Simulation summary

AgNbF6 (P42/mcm); DFT (r2SCAN); energy above hull 0.0 meV/atom; cohesive energy 4.68 eV/atom; density 4.47 g/cm³
Hf2FeAl3 (P63/mmc); r2SCAN with spin–orbit coupling; magnetic anisotropy constant -4.11 MJ/m³; magnetic anisotropy energy -2.5 meV per magnetic atom
RbPbMn2Br8 (P-3); hybrid DFT (HSE06); computed band gap 0.16 eV
SnNbS2 (0001) (P63/mmc); RPBE; adsorption energy of OH by RPBE 0.29 eV
SrY2ZnO5 (Pnma); DFT (r2SCAN); volume 14.9 Å³/atom
CsLiBaBr4 (P21/m); r2SCAN+rVV10; electron density of states mass 0.99 m_e; effective density of conduction states at 300 K 2.5e+19 per cm³; distance to the next conduction band 0.55 eV; hole mass 1.3 m_e; hole density of states mass 3.1 m_e; effective density of valence states at 300 K 1.4e+20 per cm³
Sr4Bi2S (Cmce); HSE06 with spin–orbit coupling; undoped conductivity over relaxation time (300 K) 3.6e-06 ×10¹⁸ per Ω m s; undoped conductivity over relaxation time (600 K) 0.0046 ×10¹⁸ per Ω m s; undoped conductivity over relaxation time (900 K) 0.067 ×10¹⁸ per Ω m s
BaRh6B4 (P6/mmm); DFT (r2SCAN); field gradient Vzz (Ba) 19.6 ×10²¹ V/m²; field gradient's asymmetry (Ba) 0.00; quadrupole coupling size (Ba) 112 MHz; highest NQR line (Ba) 56.0 MHz; field gradient Vzz (Rh) 4.04 ×10²¹ V/m²; field gradient's asymmetry (Rh) 0.70
Ca11Si2N10 (Cm), spin-restricted; DFT (r2SCAN); formation energy -1.08 eV/atom
Na2LiAg2AuC6 (C2); DFT (r2SCAN); static dielectric constant 5.5
KC6O3NH2Cl2 (P-1); r2SCAN+rVV10; elastic constant (C44) 5.2 GPa; elastic constant (C55) 8.5 GPa; elastic constant (C66) 9.9 GPa; elastic constant (C14) -1.6 GPa; elastic constant (C15) 0.2 GPa; elastic constant (C16) 4.3 GPa
TlGeF5 (C2/c); hybrid DFT (HSE06); computed band gap 5.63 eV
Sr5As2P6 (C2/m); HSE06 with spin–orbit coupling; undoped conductivity over relaxation time (best conducting, 900 K) 0.00033 ×10¹⁸ per Ω m s; undoped conductivity over relaxation time (second, 900 K) 0.00026 ×10¹⁸ per Ω m s; undoped conductivity over relaxation time (third, 900 K) 0.00017 ×10¹⁸ per Ω m s
PrCo4B (P6/mmm); DFT (PBEsol); current weighted mean free path at 300 K 8.0 nm; currents spin polarisation towards the majority 92 %
Mg2Cu2Ga3 (C2/m); DFT (r2SCAN); wavelength (dip in reflectance) 500 nm; reflectance (dip in reflectance) 65 %
octachloronaphthalene (P21/c), Br_{Cl} defect, Wyckoff 4e, x = 0.47, y = 0.5, z = 0.16, equilibrated with the competing phases the compound would decompose into; r2SCAN+rVV10 with HSE06 band edges; formation energy with Fermi level in mid gap 1.39 eV